Simulation summary

With r2SCAN+rVV10 with HSE06 band edges, we obtain for P4/mmm MnPt(110) on F-43m BN(110) (remark: this method failed a lab check: a barrier's change between two metals on one substrate) an n-type Schottky barrier of 3.23 eV and a p-type Schottky barrier of 2.56 eV.